{"formula": "Rb2SeBr4", "sg": "I4/mmm, tetragonal", "xc": "SG4", "remark": "without LO-TO splitting", "top zone-centre optical mode [1/cm]": 183}
{"formula": "Cr8Al3B", "sg": "P422, tetragonal", "case": "on the lattice of W8Al3B", "xc": "r2SCAN", "remark": "without LO-TO splitting", "top zone-centre optical mode [1/cm]": 557}
{"formula": "ordered MgTe0.25Se0.75", "sg": "Pm-3m, cubic", "case": "-1% biaxial strain in the (111) plane", "xc": "PET-OMat-S (machine-learned potential)", "remark": "without LO-TO splitting", "top zone-centre optical mode [1/cm]": 271}
{"formula": "Na2MoO2Se2", "sg": "C2/c, monoclinic", "case": "on the lattice of Na2MoO2S2", "xc": "r2SCAN", "remark": "without LO-TO splitting", "top zone-centre optical mode [1/cm]": 907}
{"formula": "ordered Sc2Hf0.5Ti0.5In3", "sg": "I4/mmm, tetragonal", "case": "+0.75% biaxial strain in the (001) plane", "xc": "PET-OMat-S (machine-learned potential)", "remark": "without LO-TO splitting", "top zone-centre optical mode [1/cm]": 231}
{"formula": "CrMo2Pd6Zn3", "sg": "Cmmm, orthorhombic", "xc": "SevenNet-l3i5 (machine-learned potential)", "remark": "not the ground state; doubtful: it relaxed to a cell whose proportions differ from the given one's by over 8%; without LO-TO splitting", "top zone-centre optical mode [1/cm]": 219}
{"formula": "MnSnF6", "sg": "P-1, triclinic", "case": "on the lattice of CuSnF6", "xc": "r2SCAN", "remark": "without LO-TO splitting", "top zone-centre optical mode [1/cm]": 595}
{"formula": "CoPt5", "sg": "P4/mmm, tetragonal", "xc": "EAM (force field)", "remark": "without LO-TO splitting", "top zone-centre optical mode [1/cm]": 233}
{"formula": "Cs2Mg(H2P2O7)2·2H2O", "sg": "P-1", "xc": "r2SCAN", "remark": "without LO-TO splitting", "top zone-centre optical mode [1/cm]": 3529}
{"formula": "LiTbSe2", "sg": "R-3m, rhombohedral", "xc": "r2SCAN", "remark": "without LO-TO splitting", "top zone-centre optical mode [1/cm]": 248}
{"formula": "Cs2TlAs", "sg": "Amm2", "xc": "r2SCAN+rVV10", "remark": "has imaginary modes; without LO-TO splitting", "top zone-centre optical mode [1/cm]": 158}
{"formula": "PbZrN2", "sg": "R-3m", "xc": "r2SCAN", "remark": "without LO-TO splitting", "top zone-centre optical mode [1/cm]": 557}